Computed values

r2SCAN meta-GGA predicts that Co2Mg3Tb4 (P2/m) has a mean Bader charge on terbium atoms of 0.97 e, a mean Bader charge on magnesium atoms of 0.00 e and a mean Bader charge on cobalt atoms of -1.95 e.
r2SCAN+rVV10 predicts that Ba5P5I3 (C2/m) has a mean Bader charge on barium atoms of 1.40 e, a mean Bader charge on phosphorus atoms of -0.93 e and a mean Bader charge on iodine atoms of -0.78 e.
r2SCAN+rVV10 predicts that Rb4PdAs2S8 (P-1) has a mean Bader charge on rubidium atoms of 0.83 e, a mean Bader charge on palladium atoms of 0.36 e, a mean Bader charge on arsenic atoms of 1.18 e and a mean Bader charge on sulfur atoms of -0.76 e.
r2SCAN+rVV10 gives TiAu2Te3 (C2/m) a mean Bader charge on gold atoms of -0.34 e, a mean Bader charge on titanium atoms of 1.51 e and a mean Bader charge on tellurium atoms of -0.28 e.
r2SCAN meta-GGA predicts that In3Pt4Ba2Ge (P-4m2) has a mean Bader charge on barium atoms of 1.33 e, a mean Bader charge on platinum atoms of -1.14 e, a mean Bader charge on indium atoms of 0.58 e and a mean Bader charge on germanium atoms of 0.14 e.
r2SCAN meta-GGA predicts that ZnSO4 (Cmcm) has a mean Bader charge on zinc atoms of 1.49 e, a mean Bader charge on sulfur atoms of 4.10 e and a mean Bader charge on oxygen atoms of -1.40 e.
r2SCAN+rVV10 predicts that C18H16N2O6 (P-1) has a mean Bader charge on carbon atoms of 0.36 e, a mean Bader charge on hydrogen atoms of 0.23 e, a mean Bader charge on oxygen atoms of -1.24 e and a mean Bader charge on nitrogen atoms of -1.31 e.
r2SCAN+rVV10 gives CsIn7S9 (Pmmn) a mean Bader charge on cesium atoms of 0.84 e, a mean Bader charge on indium atoms of 1.15 e and a mean Bader charge on sulfur atoms of -0.99 e.
r2SCAN meta-GGA predicts that Ga2Cu2CaBa (P-3m1) has a mean Bader charge on barium atoms of 1.21 e, a mean Bader charge on calcium atoms of 1.35 e, a mean Bader charge on copper atoms of -0.69 e and a mean Bader charge on gallium atoms of -0.59 e.
r2SCAN meta-GGA predicts that OsHoB2 (Pnma) has a mean Bader charge on holmium atoms of 1.59 e, a mean Bader charge on osmium atoms of -0.54 e and a mean Bader charge on boron atoms of -0.53 e.
r2SCAN meta-GGA predicts that Ta4W3 (R-3m) has a mean Bader charge on tantalum atoms of 0.43 e and a mean Bader charge on tungsten atoms of -0.57 e.
r2SCAN meta-GGA predicts that Cu3Li2KAs2 (R-3m) has a mean Bader charge on potassium atoms of 0.77 e, a mean Bader charge on lithium atoms of 0.89 e, a mean Bader charge on copper atoms of -0.11 e and a mean Bader charge on arsenic atoms of -1.11 e.
r2SCAN meta-GGA gives moëloite (Pb6Sb6S17) a mean Bader charge on lead atoms of 1.13 e, a mean Bader charge on antimony atoms of 1.23 e and a mean Bader charge on sulfur atoms of -0.83 e.
r2SCAN+U+rVV10 predicts that TlCaFeCl5 (C2/c) has a mean Bader charge on thallium atoms of 0.79 e, a mean Bader charge on calcium atoms of 1.60 e, a mean Bader charge on iron atoms of 1.34 e and a mean Bader charge on chlorine atoms of -0.75 e.
r2SCAN meta-GGA gives Rb3RuH7 (Fmm2) a mean Bader charge on rubidium atoms of 0.80 e, a mean Bader charge on ruthenium atoms of 0.42 e and a mean Bader charge on hydrogen atoms of -0.40 e.
r2SCAN+U gives RhGaCuO4 (P4_122) a mean Bader charge on copper atoms of 1.16 e, a mean Bader charge on gallium atoms of 1.97 e, a mean Bader charge on rhodium atoms of 1.39 e and a mean Bader charge on oxygen atoms of -1.13 e.